According to the study of doping limits (r2SCAN+rVV10, against HSE06's band edges), rhombohedral MgTiN<sub>2</sub> (R-3m, rhombohedral) has a n-type doping limit below the conduction-band bottom of -0.269 eV and a p-type doping limit above the valence-band top of 0.74 eV.